compound & symmetry & functional & remark & ω_max(Γ) [cm^-1] \\
\hline
CsKPdCl4 & Pmmm & r2SCAN & without LO-TO splitting & 320 \\